{"formula": "TaO2", "sg": "P-3m1", "xc": "rVV10", "unit cell volume (Z = 1) [Å³]": 38.32, "volume per atom [Å³]": 12.77}
{"formula": "ScN", "sg": "P6_3/mmc", "xc": "DFT-PBEsol", "volume of the conventional unit cell [Å³]": 46.23, "number of formula units Z": 2}
{"formula": "CsTlSnCl6", "sg": "F-43m", "xc": "r2SCAN+rVV10", "unit cell volume (36 atoms) [Å³]": 1023, "volume per atom [Å³]": 28.41}
{"formula": "Fe3Mo3Co", "sg": "I4mm", "xc": "DFT (r2SCAN)", "volume of the conventional unit cell [Å³]": 185.9, "number of atoms in the cell": 14, "volume per atom [Å³]": 13.28}
{"formula": "NaCa2LaF8", "sg": "I4/mmm", "xc": "DFT (r2SCAN)", "unit cell volume [Å³]": 338.4, "number of atoms in the cell": 24, "volume per atom [Å³]": 14.10}
{"formula": "GeTa2C2Sn", "sg": "I-4m2", "xc": "PET-OMat-S (machine-learned potential)", "unit cell volume [Å³]": 211.0, "number of formula units Z": 2, "volume per atom [Å³]": 17.58}
{"formula": "Cd2HfTiO6", "sg": "R3", "xc": "DFT-PBEsol", "unit cell volume (hexagonal axes) [Å³]": 371.4, "number of formula units Z": 3, "volume per atom [Å³]": 12.38}
{"formula": "HfTaCu", "sg": "P4/mmm", "xc": "DFT (LDA)", "unit cell volume (Z = 2) [Å³]": 99.20}
{"formula": "Fe14MnCo", "sg": "I4/mmm", "xc": "MACE-MPA-0 (machine-learned potential)", "unit cell volume (32 atoms) [Å³]": 376.9}
{"formula": "YC", "sg": "Cmcm", "xc": "DFT (LDA)", "cell volume V (8 atoms) [Å³]": 122.4}
{"formula": "Ag2CdP8", "sg": "P21/c", "xc": "r2SCAN+rVV10", "volume of the conventional unit cell (Z = 2) [Å³]": 427.7}
{"formula": "YNiZnSi2", "sg": "I-4m2", "xc": "DFT (r2SCAN)", "unit cell volume [Å³]": 156.6, "number of atoms in the cell": 10}
{"formula": "Ba2BiTe", "sg": "P6_3/mmc", "xc": "r2SCAN+rVV10", "cell volume V [Å³]": 705.3, "number of atoms in the cell": 16, "volume per atom [Å³]": 44.08}
{"formula": "Fe4IrCd5", "sg": "P4/mmm", "xc": "SevenNet-l3i5 (machine-learned potential)", "unit cell volume [Å³]": 163.4, "number of atoms in the cell": 10}
{"formula": "Mg2ZnO3", "sg": "P-6m2", "xc": "MACE-MPA-0 (machine-learned potential)", "conventional cell volume [Å³]": 137.3, "number of atoms in the cell": 12, "volume per atom [Å³]": 11.44}
{"formula": "MgRu3Sb3", "sg": "Cm", "xc": "r2SCAN+rVV10", "cell volume [Å³]": 2769, "number of formula units Z": 22, "volume per atom [Å³]": 17.98}
{"formula": "MnFe2B3", "sg": "P21/c", "xc": "DFT (r2SCAN)", "cell volume [Å³]": 197.0, "number of formula units Z": 4, "volume per atom [Å³]": 8.210}
{"formula": "TiTa6MoP8", "sg": "Cmm2", "xc": "DFT-PBEsol", "volume of the unit cell [Å³]": 485.8, "number of formula units Z": 2, "volume per atom [Å³]": 15.18}
{"formula": "Ta16AgAu", "sg": "C2/m", "xc": "DFT (r2SCAN)", "volume of the conventional unit cell (36 atoms) [Å³]": 644.8}
{"formula": "Co2HfSi2", "sg": "I4/mmm", "xc": "CHGNet 0.3.0 (machine-learned potential)", "unit-cell volume (10 atoms) [Å³]": 133.2}
{"formula": "Y3GaO6", "sg": "Cmc2_1", "xc": "DFT (LDA)", "volume of the unit cell (40 atoms) [Å³]": 507.2}
{"formula": "Zn8Se4TeS3", "sg": "R3m", "xc": "DFT-PBEsol", "cell volume (hexagonal axes) [Å³]": 1048, "number of atoms in the cell": 48, "volume per atom [Å³]": 21.84}
{"formula": "NaLiCuW2O8", "sg": "P1", "xc": "LDA+U", "unit cell volume (13 atoms) [Å³]": 139.7}
{"formula": "La2AgF8", "sg": "C2/m", "xc": "PET-MAD-S 1.6 (machine-learned potential)", "volume of the conventional unit cell [Å³]": 364.3, "number of atoms in the cell": 22, "volume per atom [Å³]": 16.56}
{"formula": "TiSnO4", "sg": "Pmn2_1", "xc": "DFT (r2SCAN)", "conventional cell volume [Å³]": 134.9, "number of atoms in the cell": 12}
{"formula": "Tm3Cu4Ga4", "sg": "Immm", "xc": "DFT (r2SCAN)", "volume of the unit cell (22 atoms) [Å³]": 379.5}
{"formula": "NaNb2TeSe3", "sg": "P3m1", "xc": "r2SCAN+rVV10", "unit cell volume (7 atoms) [Å³]": 161.9}
{"formula": "Ba6Cr5SiO16", "sg": "R3", "xc": "hybrid DFT (HSE06)", "cell volume (hexagonal axes) [Å³]": 2426, "number of atoms in the cell": 168}
{"formula": "NiSc2Ti3N6", "sg": "C2/m", "xc": "DFT (r2SCAN)", "conventional cell volume [Å³]": 513.1, "number of formula units Z": 4}
{"formula": "FePd9Zn2", "sg": "P4/mmm", "xc": "DFT-PBEsol", "cell volume (12 atoms) [Å³]": 169.9, "volume per atom [Å³]": 14.16}
{"formula": "ordered Hf1.5Zr0.5Ni2GaSb", "sg": "C2", "xc": "DFT (r2SCAN)", "unit-cell volume (24 atoms) [Å³]": 424.5}
{"formula": "Zr2TaNb2Mn6Fe2Al2", "sg": "I-4", "xc": "DFT (r2SCAN)", "conventional cell volume (Z = 4) [Å³]": 913.8, "volume per atom [Å³]": 15.23}